Simulation summary

Task: estimate the r2SCAN+rVV10 result for Ba<sub>2</sub>Sr<sub>2</sub>O(O<sub>2</sub>)<sub>3</sub> (space group No. 51).
Answer: volume 17 Å³/atom